BiAu₄Ag in F4̄3m by r²SCAN → closest Au–Au contact distance 2.77 Å, minimum Ag–Au interatomic distance 3.26 Å, minimum Au–Bi interatomic distance 3.26 Å
cubic SrF₂(110)/tetragonal Bi₂O₂Se(103) stack by r2SCAN+rVV10 → interface separation energy 0.488 J/m^2, shortest distance across the interface 2.49 Å, interfacial dipole energy -1.08 eV